DFT results

Cs2CrCl6 (space group Fm-3m)
functional: r2SCAN+rVV10
density: 3.43 g/cm³
energy above competing phases: 31 meV/atom
cohesive energy: 3.29 eV/atom

Th5Sn3B (space group P63/mcm)
functional: r2SCAN meta-GGA
density: 9.95 g/cm³
energy above competing phases: -9 meV/atom
cohesive energy: 5.68 eV/atom
states at Fermi level: 0.77 per eV per atom

Na3GaP2 (space group Ibam)
functional: r2SCAN meta-GGA
density: 2.46 g/cm³
energy above competing phases: -2 meV/atom
cohesive energy: 2.68 eV/atom

Ca<sub>2</sub>YSi<sub>4</sub> (space group P-4m2, #115)
functional: r2SCAN meta-GGA
density: 3.12 g/cm³
cohesive energy: 4.44 eV/atom
states at Fermi level: 0.41 per eV per atom

ThRhSn (space group P-62m, #189)
functional: r2SCAN meta-GGA
density: 11.13 g/cm³
energy above competing phases: -117 meV/atom
cohesive energy: 5.86 eV/atom
states at Fermi level: 0.22 per eV per atom

TiNbS<sub>6</sub> (space group Cm, #8)
functional: r2SCAN+D4
density: 3.64 g/cm³
energy above competing phases: 10 meV/atom

Mn<sub>3</sub>Co<sub>4</sub>Ge (space group I4/mmm, #139)
functional: r2SCAN meta-GGA
density: 8.55 g/cm³
cohesive energy: 4.25 eV/atom
states at Fermi level: 0.63 per eV per atom

InBNSb (space group R3m, #160)
functional: DFT (PBEsol)
density: 6.353 g/cm³
mean distance to the nearest neighbour: 1.885 Å
lattice constant a: 3.617 Å
lattice constant c: 18.09 Å
mean distance from the B site to its first shell of neighbours: 1.516 Å

TiNF (space group Pmmn, #59)
functional: r2SCAN+rVV10
density: 3.94 g/cm³
energy above competing phases: 58 meV/atom
cohesive energy: 6.05 eV/atom

GdAlO<sub>3</sub> (space group R-3c, #167)
functional: DFT (PBE)
density: 7.30 g/cm³
energy above competing phases: 22 meV/atom
cohesive energy: 6.53 eV/atom
observed: GdAlO3 (perovskite, Pnma): density 7.44 g/cm³ (from unit-cell volume)

Ho<sub>3</sub>Mg<sub>2</sub>Si<sub>2</sub>P<sub>2</sub> (space group R-3m, #166)
functional: r2SCAN meta-GGA
density: 5.48 g/cm³
energy above competing phases: 124 meV/atom
states at Fermi level: 0.30 per eV per atom

CeHfCo<sub>4</sub>B<sub>4</sub> (space group P4/mmm, #123)
functional: r2SCAN meta-GGA
density: 8.90 g/cm³
energy above competing phases: 34 meV/atom
cohesive energy: 5.92 eV/atom
states at Fermi level: 0.43 per eV per atom

LiTiAs (space group Pnma, #62)
functional: r2SCAN meta-GGA
density: 4.85 g/cm³
energy above competing phases: 116 meV/atom
cohesive energy: 3.86 eV/atom
states at Fermi level: 0.41 per eV per atom

Tl2Cu2TiTe4 (space group C222)
functional: r2SCAN+rVV10
density: 7.18 g/cm³
energy above competing phases: -11 meV/atom
cohesive energy: 3.55 eV/atom

TlTaSe3 (space group Pnma)
functional: r2SCAN meta-GGA
density: 7.75 g/cm³
energy above competing phases: -7 meV/atom
cohesive energy: 4.30 eV/atom

ScHfCuZn (space group P4mm)
functional: DFT (PBEsol)
density: 8.58 g/cm³
states at Fermi level: 1.12 per eV per atom